Within r2SCAN meta-GGA, the potassium strontium copper fluoride K2SrCu3F12 in R-3m is found to have a field gradient Vzz (K) of -0.55 ×10²¹ V/m², a field gradient's asymmetry (K) of 0.41, a quadrupole coupling size (K) of 0.798 MHz, a highest NQR line (K) of 0.410 MHz, a field gradient Vzz (Sr) of 8.58 ×10²¹ V/m² and a field gradient's asymmetry (Sr) of 0.15.

CsCaBr2Cl in Cmmm was studied in r2SCAN meta-GGA, where its volume equals 35.2 Å³/atom.

Within r2SCAN meta-GGA, AlPSeZn in R3m is found to have an electron Frohlich coupling of 0.461, an electron polaron binding of 19 meV, an electron polaron mass of 0.40 m_e, a hole Frohlich coupling of 0.589, a hole polaron binding of 25 meV and a hole polaron mass of 0.68 m_e.

GeAsSe(001) [Pnna] with a ZrGeO4(001) [I4_1/a] overlayer was studied in r²SCAN+rVV10 with HSE06 band edges, where its valence offset (film less substrate) equals -2.05 eV and its conduction offset (film less substrate) equals 1.50 eV.

the lanthanum aluminum titanium oxide LaAlTiO5 in C2/c was studied in HSE06 hybrid DFT, where its computed smallest direct gap equals 5.409 eV and its hole mass (harmonic mean over directions) equals 3.272 m_e.

Within r2SCAN meta-GGA, Se at the W position (Se(W)) (site 2 of 2) in gamma-tungsten(VI) oxide (1 in 8) is found to have a substitution energy of 9.20 eV.

Within HSE06 hybrid DFT, C6H18N2O6P2 in P21/c is found to have a computed band gap of 7.45 eV.

the scandium cobalt silicide Sc3Co2Si3 in Cmcm was studied in r2SCAN meta-GGA, where its rms displacement along one axis at 298 K (Sc) equals 0.074 Å, its rms displacement along one axis at 298 K (Co) equals 0.070 Å and its rms displacement along one axis at 298 K (Si) equals 0.070 Å.

MnPd3Au in C2/c was studied in r2SCAN meta-GGA, where its elastic constant (C46) equals -21.8 GPa.

BaPtSi4 in C2/m was studied in r2SCAN meta-GGA, where its unscreened plasma energy of free electrons equals 2.59 eV, its least unscreened plasma energy over polarisations equals 1.88 eV, its lowest plasmon equals 13.57 eV, its sunlight absorbed by an opaque piece equals 47 %, its daylight through a 10 nm film equals 21 % and its width of hyperbolic range equals 0.00 eV.

AsBi3S6 in Cmc2_1 was studied in r²SCAN + spin-orbit coupling (remark: The undoped crystal's own electrons and holes change the coefficient by 10 μV/K or more up to 10¹⁸ per cm³ at 900 K, and the second set's often at heavier doping and lower temperature too. Those values hang on the gap, and on giving electrons and holes the same relaxation time. r2SCAN usually makes a gap too narrow. HSE06 gives these bands a gap of 1.38 eV), where its undoped conductivity over relaxation time (a, 600 K) equals 0.00027 ×10¹⁸ per Ω m s, its undoped conductivity over relaxation time (a, 900 K) equals 0.014 ×10¹⁸ per Ω m s, its undoped conductivity over relaxation time (b, 600 K) equals 0.00043 ×10¹⁸ per Ω m s, its undoped conductivity over relaxation time (b, 900 K) equals 0.021 ×10¹⁸ per Ω m s, its undoped conductivity over relaxation time (c, 600 K) equals 0.00049 ×10¹⁸ per Ω m s and its undoped conductivity over relaxation time (c, 900 K) equals 0.024 ×10¹⁸ per Ω m s.

HgCd2S3 in Cc was studied in HSE06 + spin-orbit coupling, where its undoped Seebeck coefficient (best conducting, 900 K) equals -520 μV/K, its undoped Seebeck coefficient (second, 900 K) equals -531 μV/K and its undoped Seebeck coefficient (third, 900 K) equals -537 μV/K.

P on S's site in LiZn3InS5 in C2 was studied in r²SCAN+rVV10, against HSE06's band edges, where its defect's donor level, below the conduction-band bottom equals 2.06 eV, its dopant acceptor level above the valence-band top equals 1.28 eV and its defect's deepest level, from the nearer band edge equals 1.28 eV.

GdH2NO5 in P2_1 was studied in r²SCAN+rVV10 and HSE06, where its elastic constant (C46) equals 2.5 GPa.

Hg3SeTe2 in P-4m2 was studied in r2SCAN meta-GGA, where its density equals 7.740 g/cm³, its mean distance to the nearest neighbour equals 2.772 Å, its lattice constant a equals 4.570 Å, its lattice constant c equals 19.23 Å and its mean distance from the Hg site to its 4 nearest neighbours equals 2.792 Å.

Within r2SCAN meta-GGA, the yttrium ruthenium iridium silicide YRuIrSi2 in I-4m2 is found to have a reflectance (450 nm) of 40 %, a reflectance (550 nm) of 45 %, a reflectance (633 nm) of 47 % and a reflectance (650 nm) of 48 %.